First-principles data

Al2B3P4As (R3m) by r2SCAN+D3(BJ) -> cell volume (hexagonal axes) 458.4 Å³, number of formula units Z 3
Sc4TiN5 (I4/m) by r2SCAN meta-GGA -> cell volume (Z = 2) 219.2 Å³